DFT results

Formula, Symmetry, Theory, Remark, Oxidative decomposition voltage relative to sodium metal [V], Reduction limit V_red (vs. Na) [V], Voltage window width ΔV (vs. Na) [V]
Rb3Na3Gd2Br12, P1, r²SCAN+rVV10, the crystal is unstable, 3.45, 1.23, 2.22